Simulation summary

r2SCAN+rVV10 run on In2Mg3Se6 (space group R-3m) finished: net moment per formula unit = 0.00 μB
DFT (r2SCAN) run on AlPt2Ac (space group P6_3/mmc) finished: total spin moment = 0.00 μB/formula unit
r2SCAN+rVV10 run on Hg2AgCsSi2Te6 (space group P-1) finished: magnetic moment = 0.00 μB per formula unit
r2SCAN+rVV10 run on HfFe2Br10 (space group C2/m) finished: magnetic moment = 0.00 μB/formula unit